crystal  space group  method  result
PtPdGeSi  Pmn21  GGA-PBEsol  cell volume V 123.1 Å³; number of formula units Z 2; volume per atom 15.38 Å³
BaZnSi3  I-4m2  optB86b-vdW  cell volume V (Z = 2) 204.7 Å³; volume per atom 20.47 Å³